Simulation summary

Yb3Zn11 (Immm) by DFT (r2SCAN) → interband ε2 (0.5 eV) 101, interband ε2 (0.75 eV) 78, interband ε2 (1 eV) 51, interband ε2 (1.25 eV) 40, interband ε2 (1.5 eV) 32, interband ε2 (2 eV) 19